{"compound": "monoclinic BaGa2Ni2", "space_group": "C2/m", "method": "MACE-MPA-0 (machine-learned potential)", "lowest optical phonon at the zone centre (negative if imaginary) [cm⁻¹]": 53.91}
{"compound": "InGa2Al2As5", "space_group": "I-4m2", "system": "+1.5% uniaxial strain along [110]", "method": "DFT-PBEsol", "lowest optical phonon at the zone centre (negative if imaginary) [cm⁻¹]": 49.34}
{"compound": "tetragonal ReTa4W", "space_group": "P4/mmm", "method": "DFT-PBEsol", "lowest optical phonon at the zone centre (negative if imaginary) [cm⁻¹]": 76.06}
{"compound": "triclinic Ga2MgSe3Te", "space_group": "P1", "system": "+0.75% uniaxial strain along [010]", "method": "DFT-PBEsol", "lowest optical phonon at the zone centre (negative if imaginary) [cm⁻¹]": 65.39, "mean electronic relative permittivity": 7.471, "long-wavelength refractive index (mean over directions)": 2.733}
{"compound": "Cu2HgSiSTe2Se", "space_group": "Cm", "system": "+3.6% shear strain between [001] and [010]", "method": "DFT-PBEsol", "lowest optical phonon at the zone centre (negative if imaginary) [cm⁻¹]": 23.01}
{"compound": "orthorhombic yttrium indium oxide (YInO3)", "space_group": "Pna21", "method": "MACE-MPA-0 (machine-learned potential)", "lowest optical phonon at the zone centre (negative if imaginary) [cm⁻¹]": 83.19}
{"compound": "tetragonal AsF5K2", "space_group": "I4mm", "method": "PET-MAD-S 1.6 (machine-learned potential)", "lowest optical phonon at the zone centre (negative if imaginary) [cm⁻¹]": 74.47}
{"compound": "trigonal tellurium (Te)", "space_group": "P3121", "system": "+1% uniaxial strain along [0001], other dimensions held", "method": "PBEsol+D3(BJ)", "remark": "doubtful: it relaxed to a cell whose proportions differ from the given one's by over 8%", "lowest optical phonon at the zone centre (negative if imaginary) [cm⁻¹]": 77.72}
{"compound": "hexagonal lanthanum oxide", "space_group": "P-3m1", "method": "DFT-r2SCAN", "lowest optical phonon at the zone centre (negative if imaginary) [cm⁻¹]": 102.2, "mean lattice thermal conductivity at 300 K [W/(m K)]": 4.191, "lattice thermal conductivity across the c axis at 300 K [W/(m K)]": 4.223, "lattice thermal conductivity along the c axis at 300 K [W/(m K)]": 4.128, "mean lattice thermal conductivity at 300 K with a single isotope of each element [W/(m K)]": 4.192}
{"compound": "scrutinyite (lead dioxide)", "method": "DFT-r2SCAN", "lowest optical phonon at the zone centre (negative if imaginary) [cm⁻¹]": 82.59}
{"compound": "TaAgNi2", "space_group": "I4/mmm", "method": "DFT-PBEsol", "lowest optical phonon at the zone centre (negative if imaginary) [cm⁻¹]": 119.6}
{"compound": "trigonal CsO6SbTe", "space_group": "P312", "method": "DFT-PBEsol", "lowest optical phonon at the zone centre (negative if imaginary) [cm⁻¹]": 52.91, "mean electronic relative permittivity": 3.128, "long-wavelength refractive index (mean over directions)": 1.769, "birefringence (extraordinary less ordinary index)": -0.227}
{"compound": "trigonal Ba2Cd2O2SeTe", "space_group": "P3m1", "method": "DFT-r2SCAN", "lowest optical phonon at the zone centre (negative if imaginary) [cm⁻¹]": 38.64, "mean electronic relative permittivity": 5.204, "long-wavelength refractive index (mean over directions)": 2.281}
{"compound": "rhombohedral AsB4PSb2", "space_group": "R3m", "method": "PET-OMAD-S (machine-learned potential)", "lowest optical phonon at the zone centre (negative if imaginary) [cm⁻¹]": 74.95}
{"compound": "rhombohedral Al3PdZr2", "space_group": "R-3m", "system": "-1.5% uniaxial strain along [1-100]", "method": "DFT-r2SCAN", "lowest optical phonon at the zone centre (negative if imaginary) [cm⁻¹]": 123.5}
{"compound": "GaSc4N5", "space_group": "Imm2", "method": "PET-OMat-S+D3(BJ) (machine-learned potential)", "lowest optical phonon at the zone centre (negative if imaginary) [cm⁻¹]": 104.2}
{"compound": "LiBaN", "space_group": "P42/mmc", "method": "PET-OMat-S (machine-learned potential)", "lowest optical phonon at the zone centre (negative if imaginary) [cm⁻¹]": 84.62}
{"compound": "chalcopyrite AgTlSe2", "space_group": "I-42d", "system": "-2.25% biaxial strain in the (100) plane", "method": "BEEF-vdW", "lowest optical phonon at the zone centre (negative if imaginary) [cm⁻¹]": 18.97}
{"compound": "cubic perovskite BaFeO3", "system": "-1.2% biaxial strain in the (111) plane", "method": "HISS", "lowest optical phonon at the zone centre (negative if imaginary) [cm⁻¹]": 179.0}
{"compound": "trigonal Al3Fe9O2", "space_group": "P-3m1", "method": "PET-OMat-S (machine-learned potential)", "lowest optical phonon at the zone centre (negative if imaginary) [cm⁻¹]": 56.43}
{"compound": "hexagonal phosphorus trichloride (PCl3)", "space_group": "P63", "system": "at 0.5 GPa", "method": "PET-MAD-S 1.6+D3(BJ) (machine-learned potential)", "lowest optical phonon at the zone centre (negative if imaginary) [cm⁻¹]": 53.56}
{"compound": "rhombohedral AsBaBrSr", "space_group": "R3m", "method": "PET-OMAD-S (machine-learned potential)", "lowest optical phonon at the zone centre (negative if imaginary) [cm⁻¹]": 53.70, "mean lattice thermal conductivity at 300 K [W/(m K)]": 0.890, "lattice thermal conductivity across the c axis at 300 K [W/(m K)]": 1.043, "lattice thermal conductivity along the c axis at 300 K [W/(m K)]": 0.585, "mean lattice thermal conductivity at 300 K with a single isotope of each element [W/(m K)]": 0.892}
{"compound": "orthorhombic CaMg2Se3", "space_group": "Immm", "method": "DFT-r2SCAN", "lowest optical phonon at the zone centre (negative if imaginary) [cm⁻¹]": 86.29, "mean electronic relative permittivity": 5.594, "long-wavelength refractive index (mean over directions)": 2.365}
{"compound": "rhombohedral Al2Ca3Te6", "space_group": "R3", "method": "DFT-r2SCAN", "lowest optical phonon at the zone centre (negative if imaginary) [cm⁻¹]": 22.18}